Calculations on the RuB2–β-Ga2O3(001) interface with r²SCAN with HSE06 band edges (remark: this method failed its lab check) yield an electron barrier of 0.44 eV and a hole barrier of 3.74 eV.
With r²SCAN+rVV10 with HSE06 band edges, we obtain for the TmAu(111)/cubic CuI(111)A interface, fit 2 (remark: this method failed a lab check: a barrier's change between two metals on one substrate; 4f levels left out) an electron barrier of 1.17 eV and a hole barrier of 1.38 eV.
With r²SCAN with HSE06 band edges, we obtain for Hf5Si3 on Si(111), with segregated Bi (remark: this method failed its lab check) an electron barrier of 0.46 eV and a hole barrier of 0.66 eV.
With r²SCAN+rVV10 with HSE06 band edges, we obtain for the interface between CuZn(110) and LiYF4(112) an electron barrier of 4.04 eV.
With r²SCAN with HSE06 band edges, we obtain for the Na–GaSb(001) interface (remark: this method failed a lab check: a barrier's change between two contacts on one III–V crystal; this method failed a lab check: a barrier's change between two nitrides or other such compounds on Si or Ge) an electron barrier of 0.04 eV and a hole barrier of 0.49 eV.
With r²SCAN+rVV10 with HSE06 band edges, we obtain for the TaGe2(10-10)/NaF(100) interface (remark: this method failed a lab check: a barrier's change between two metals on one substrate) an electron barrier of 2.17 eV and a hole barrier of 6.67 eV.
Calculations on the TaIr–AlGaSb2(001) interface with r²SCAN with HSE06 band edges (remark: this method failed its lab check) yield an electron barrier of 0.54 eV and a hole barrier of 0.31 eV.
Calculations on the Ta2AlC–AlSb(110) interface with r²SCAN with HSE06 band edges (remark: this method failed its lab check) yield an electron barrier of 0.69 eV and a hole barrier of 0.88 eV.
Calculations on the ZrN(100)/cubic C(111) interface, fit 3 with r²SCAN+rVV10 with HSE06 band edges (remark: this method failed a lab check: a barrier's change between two metals on one substrate) yield an electron barrier of 4.19 eV and a hole barrier of 1.12 eV.
Calculations on Pm-3m FeCo(110) on Fm-3m KH(110) with r²SCAN+rVV10 with HSE06 band edges (remark: this method failed a lab check: a barrier's change between two metals on one substrate) yield an electron barrier of 0.504 eV and a hole barrier of 4.00 eV.
Calculations on the CaAu5–6H-SiC(0001) interface with r²SCAN with HSE06 band edges (remark: this method failed its lab check) yield an electron barrier of 1.68 eV and a hole barrier of 1.23 eV.
With r²SCAN+rVV10 with HSE06 band edges, we obtain for the NbP(101)/InP(110) interface (remark: this method failed a lab check: a barrier's change between two metals on one substrate) an electron barrier of 0.247 eV and a hole barrier of 1.14 eV.